Simulation summary

1. GeTe (Pnma): DFT (PBE) conventional cell volume 220.8 Å³, number of atoms in the cell 8, volume per atom 27.60 Å³
2. HfZnAl2 (P4/mmm): DFT-LDA conventional cell volume 63.02 Å³, number of formula units Z 1
3. BaAl2ZrO6 (R32): DFT-LDA unit-cell volume (hexagonal axes) 316.9 Å³, number of atoms in the cell 30, volume per atom 10.56 Å³
4. Cd2GeSiP4 (I-4): HSE06 hybrid DFT cell volume 349.6 Å³, number of formula units Z 2, volume per atom 21.85 Å³
5. Ba2Ca2TlSb (P4mm): r2SCAN meta-GGA volume of the conventional unit cell 233.2 Å³, number of formula units Z 1
6. YCu3O4 (Pm-3n): r2SCAN meta-GGA unit-cell volume (16 atoms) 175.2 Å³
7. MgCd2SnO4 (R3m): r2SCAN meta-GGA conventional cell volume (hexagonal axes, Z = 3) 377.3 Å³, volume per atom 15.72 Å³
8. La2BiAlO6 (R-3): AM05 unit cell volume (hexagonal axes, 30 atoms) 415.4 Å³